First-principles data

| Formula | Functional | Result |
|---|---|---|
| Au (111) [Fm3̄m] deposited on LiTaO₃ (112̄0) [R3c] | r2SCAN+rVV10 | shortest nearest-neighbour distance across the interface 2.29 Å; interface dipole 0.471 eV |
| TaS₂ (0001) [P6₃/mmc] deposited on Ta₃I₇ (001) [Cmce] | r2SCAN+rVV10 | shortest nearest-neighbour distance across the interface 3.38 Å; interface dipole 0.717 eV |
| Ni₃Ge (100) [Pm3̄m] deposited on PrOCl (001) [P4/nmm] | r2SCAN+rVV10 | shortest nearest-neighbour distance across the interface 2.27 Å; interface dipole 0.73 eV |
| P6/mmm SrPd5(0001) on C2/c Al2Ge2O7(11-1) | r2SCAN+rVV10 | shortest nearest-neighbour distance across the interface 2.15 Å |
| NbSb₂ (201̄) [C2/m] deposited on Sb₂Te₃ (0001) [R3̄m] | r2SCAN+rVV10 | shortest nearest-neighbour distance across the interface 3.19 Å; interface dipole 0.258 eV |
| HfB₁₂ (100) [Fm3̄m] deposited on TaON (100) [P2₁/c] | r2SCAN+rVV10 | shortest nearest-neighbour distance across the interface 1.47 Å; interface dipole -0.732 eV |
| TaSi₂ (101̄0) [P6₄22] deposited on AgScSe₂ (101̄0) [P3̄m1] | r2SCAN+rVV10 | shortest nearest-neighbour distance across the interface 2.43 Å; interface dipole -1.67 eV |
| NdPt₂ (100) [Fd3̄m] deposited on Ba₃P₄ (110) [Fdd2] | r2SCAN+rVV10 | shortest nearest-neighbour distance across the interface 2.41 Å |